First-principles data

compound	symmetry	functional	computed Eg (DD-RSH-CAM) [eV]
trigonal InSiSe3	P-31m	DD-RSH-CAM	1.74